Simulation summary

| Crystal | Theory | Remark | Result |
|---|---|---|---|
| film of CaPdF6(01-12) on ZnGeN2(010) | r²SCAN+rVV10 with HSE06 band edges | - | band offset VBM(CaPdF6) − VBM(ZnGeN2) -2.13 eV; band offset CBM(CaPdF6) − CBM(ZnGeN2) -0.96 eV |
| film of ZnF2(100) on Cu3NbSe4(110) | r²SCAN+rVV10 with HSE06 band edges | - | band offset VBM(ZnF2) − VBM(Cu3NbSe4) -4.34 eV; band offset CBM(ZnF2) − CBM(Cu3NbSe4) -0.336 eV |
| film of MgO(100) on RbTbS2(0001) | r²SCAN+rVV10 with HSE06 band edges | 4f levels left out | band offset VBM(MgO) − VBM(RbTbS2) -3.94 eV; band offset CBM(MgO) − CBM(RbTbS2) -0.375 eV |
| film of Cu2CdGeSe4(001) on tetragonal PbTiO3(100) | r²SCAN+rVV10 with HSE06 band edges | - | band offset VBM(Cu2CdGeSe4) − VBM(PbTiO3) 0.83 eV; band offset CBM(Cu2CdGeSe4) − CBM(PbTiO3) -1.20 eV |
| film of Bi2Te3(0001) on SrWO4(001) | r²SCAN+rVV10 with HSE06 band edges | - | band offset VBM(Bi2Te3) − VBM(SrWO4) 2.61 eV; band offset CBM(Bi2Te3) − CBM(SrWO4) -3.08 eV |
| Ama2 Sr2GeSe4(100) on F-43m HoNiSb(110) | r²SCAN+rVV10 with HSE06 band edges | 4f levels left out | band offset VBM(Sr2GeSe4) − VBM(HoNiSb) -1.90 eV; band offset CBM(Sr2GeSe4) − CBM(HoNiSb) 0.32 eV |
| film of Y2MoO6(100) on ZrS3(001) | r²SCAN+rVV10 with HSE06 band edges | - | band offset VBM(Y2MoO6) − VBM(ZrS3) 0.07 eV; band offset CBM(Y2MoO6) − CBM(ZrS3) 1.44 eV |
| film of Pb2ZrTiO6(110) [perovskite (100)] on MgGeAs2(001) | r²SCAN+rVV10 with HSE06 band edges | - | band offset VBM(Pb2ZrTiO6) − VBM(MgGeAs2) -1.91 eV |